Calculated properties

With r2SCAN+rVV10, we obtain for rhombohedral La4N3 (R-3m, No. 166) a mean Bader charge on lanthanum atoms of 1.40 e and a mean Bader charge on nitrogen atoms of -1.82 e. With r2SCAN, we obtain for Hf4InC2S (P-6m2) a closest Hf–C contact distance of 2.28 Å, a closest Hf–S contact distance of 2.65 Å and a closest Hf–In contact distance of 3.13 Å. Calculations on a (10-10)-oriented hexagonal Ca2RhAl3 surface (P63/mmc, No. 194) (4.8 Å thin film) with HSE12s (remark: doubtful: it includes the strain energy of another functional's geometry) yield a surface energy σ of 0.95 J m-2. Calculations on Si(100) (Fd-3m) with an InPO4(011) (Cmcm) overlayer with r2SCAN+rVV10 with HSE06 band edges yield a band offset VBM(film) − VBM(substrate) of -3.08 eV and a band offset CBM(film) − CBM(substrate) of 0.332 eV. Calculations on orthorhombic BaLaCuSe3 (Pnma, No. 62) with r2SCAN+rVV10 yield a net spin moment of 0.00 μ_B/atom. With r2SCAN, we obtain for Sr5Cu2Zn5 (C2/m) a plasma energy of 3.38 eV, an rms electron group velocity at EF of 4.56 ×10⁵ m/s, a figure of merit ρ0λ of 22.3 ×10⁻¹⁶ Ω m², a lowest free-carrier plasma energy of 2.93 eV, a largest principal plasma frequency of 3.97 eV and a ρλ along the most favorable axis of 16.4 ×10⁻¹⁶ Ω m². Calculations on rhombohedral Mg3Ag4Al (R-3m, No. 166) with r2SCAN yield a ratio of absorption cross-section to particle volume for a small sphere suspended in water at wavelengths of 400 to 700 nm of 11 μm²/μm³ and a ratio of absorption cross-section to particle volume for a small sphere suspended in water at wavelengths of 700 to 1350 nm of 5.3 μm²/μm³. With r2SCAN, we obtain for rhombohedral Sr2NF (R3m, No. 160) a ΔHf of -2.01 eV/atom. With PBEsol, we obtain for Hf3ZrMo6Cr2 (R3m) a V/N of 16.8 A^3/atom. Calculations on a film of AlInP2(112) (P-4m2) [zincblende (110)] on SnO2(100) (P42/mnm) with r2SCAN+rVV10 yield an ideal work of separation (W_sep) of 1.26 J m-2, a shortest interatomic distance across the interface of 1.68 Å and a dipole potential step across the interface of -0.55 eV. With HSE06, we obtain for MgCrSi2O6 (Pbca) a calculated smallest direct gap of 3.84 eV. With r2SCAN+rVV10, we obtain for a (01-15)-oriented rhombohedral Ge2Se3 surface (R-3m, No. 166) (terminated by half a layer of Ge2Se over Se) an E_vac − EF of 5.08 eV. With r2SCAN, we obtain for tetragonal Mg2La2Sb2P (I4/mmm, No. 139) a bulk modulus of 56 GPa. Calculations on an isolated Cu impurity in orthorhombic Fe2Ir (Cmcm, No. 63) with r2SCAN yield a solution energy of Cu of 0.48 eV, an E_sol(Cu) at the solubility limit of 0.48 eV, a misfit volume of Cu of -3.2 Å^3 and a solution enthalpy difference (at saturation minus from the element) of 0.00 eV. Calculations on monoclinic Ti4Ta5Nb4 (C2/m, No. 12) with r2SCAN yield a V/N of 17.8 A^3/atom. With r2SCAN, we obtain for YRh3Cu2 (P6/mmm) a log-log slope of magnetic moment versus volume of 18.7 and a bulk modulus (K) of 166 GPa.